Task: estimate the PET-OMat-S (machine-learned potential) result for HfAlC2 in P4/mmm.
Answer: G_VRH 120.8 GPa, Young's modulus E in the Hill approximation 301.4 GPa, C11 398.6 GPa, C12 96.49 GPa, C13 113.5 GPa and C33 350.7 GPa